At the r2SCAN+SOC level, Sn1 Zr2 (space group I4/mcm, no. 140) shows a mean atomic volume of 22.9 Å^3/atom.
At the r²SCAN level, LiLa4CuO8 (space group Cmmm) shows an avg. Bader vol. (Li) of 2.6 Å³, an avg. Bader vol. (La) of 17.6 Å³, an avg. Bader vol. (Cu) of 7.5 Å³ and an avg. Bader vol. (O) of 12.8 Å³.
At the GFN1-xTB (tight binding) level, Al5 As5 Ga1 Sb1 (space group Pmm2, no. 25) (+3% shear strain between [100] and [010]) shows an energy relative to the unstrained structure of 1.138 meV/atom and a shear stress τ of 0.534 GPa.
At the TASK level, Na3Tl2InO6 (space group C2/m) shows an electron effective mass of 0.37 m_e.